Computed values

| Crystal | Symmetry | Functional | Result |
|---|---|---|---|
| zinc tantalate | C2 | GGA-PBE | unit cell volume (Z = 2) 231.2 Å³; volume per atom 12.84 Å³ |
| CuNiO₂ | P4/mmm | MACE-MPA-0 (machine-learned potential) | unit cell volume (Z = 1) 37.84 Å³ |
| Zr₃Rh₂PdAl₃ | P-62m | HSEsol | unit cell volume 151.7 Å³; number of formula units Z 1; volume per atom 16.85 Å³ |
| RuGa2 | Fddd | PET-MAD-S 1.6 (machine-learned potential) | unit cell volume 334.7 Å³; number of atoms in the cell 24 |
| KAlSi | P4/nmm | r²SCAN | unit cell volume 149.2 Å³; number of atoms in the cell 6; volume per atom 24.87 Å³ |
| BaTaO₃ | Pm-3m | MACE-MPA-0 (machine-learned potential) | unit cell volume 70.66 Å³; number of formula units Z 1 |
| Al₇P₄As₃ | Cm | GGA-PBEsol | unit cell volume 601.3 Å³; number of formula units Z 2 |
| LaZnIn | P6₃/mmc | r²SCAN | unit cell volume (6 atoms) 156.3 Å³; volume per atom 26.05 Å³ |
| GaGe | P6₃/mmc | r²SCAN | unit cell volume 77.76 Å³; number of atoms in the cell 4 |
| MnW₁₇S₃₆ | Amm2 | r²SCAN+rVV10 | unit cell volume (Z = 2) 1950 Å³ |
| Pb2SnTiO6 | Fm-3m | PBEsol+U | unit cell volume 511.6 Å³; number of atoms in the cell 40 |
| Ca3TeO6 | P21/c | HSE | unit cell volume 259.6 Å³; number of atoms in the cell 20 |
| Mg₃HgS₄ | Cmmm | r²SCAN | unit cell volume 297.9 Å³; number of formula units Z 2 |
| ScAuGe | P6₃mc | r²SCAN | unit cell volume 112.0 Å³; number of atoms in the cell 6; volume per atom 18.66 Å³ |
| Ca₂AlNbO₆ | C2/m | SevenNet-0 (machine-learned potential) | unit cell volume (20 atoms) 229.8 Å³ |
| rhombohedral perovskite cesium germanium chloride | - | GGA-PBE | unit cell volume (hexagonal axes, Z = 3) 505.7 Å³; volume per atom 33.71 Å³ |
| CsTaCl6 | F-43m | PET-OMat-S (machine-learned potential) | unit cell volume (32 atoms) 1211 Å³ |
| Sc₂TlO₄F | C2/m | GGA-PBEsol | unit cell volume (Z = 2) 181.1 Å³ |
| TbYCF₂ | P3m1 | r²SCAN | unit cell volume (Z = 1) 73.95 Å³ |
| NaWO₃ | Pm-3m | GGA-PBEsol | unit cell volume 58.20 Å³; number of formula units Z 1 |
| Mg4HgS5 | R3m | HSE | unit cell volume (hexagonal axes) 700.2 Å³; number of atoms in the cell 30 |
| ordered Ga₀.₅Al₁.₅O₃ | R3 | PET-OMAD-S (machine-learned potential) | unit cell volume (hexagonal axes, 30 atoms) 265.4 Å³ |
| tungsten digermanide | Pnma | r²SCAN | unit cell volume 188.8 Å³; number of formula units Z 4 |
| TiNi₆Pb | P4/mmm | BLYP | unit cell volume 108.3 Å³; number of formula units Z 1 |